Task: estimate the r²SCAN result for aluminum tantalate (Pbcn).
Answer: unit cell volume 240.2 Å³ and number of atoms in the cell 24

Q: What does r²SCAN give for BaNdInO4 (Cmcm)?
A: The unit cell volume is 446.3 Å³ and the number of atoms in the cell is 28.

Q: What does r²SCAN give for LuHf₂ZrN₅ (Cm)?
A: The unit cell volume (18 atoms) is 255.2 Å³.

Q: What does r²SCANh give for roquesite (copper indium sulfide)?
A: The unit cell volume is 339.0 Å³, the number of atoms in the cell is 16 and the volume per atom is 21.19 Å³.